Computed values

With r2SCAN, we obtain for CuSeO4 (P-1) an isochoric heat capacity (50 K) of 22.2 J/(mol K), an isochoric heat capacity (100 K) of 49.8 J/(mol K), an isochoric heat capacity (200 K) of 87.0 J/(mol K), an isochoric heat capacity (298 K) of 108.6 J/(mol K), an isochoric heat capacity (600 K) of 135.6 J/(mol K) and an isochoric heat capacity (1000 K) of 144.0 J/(mol K).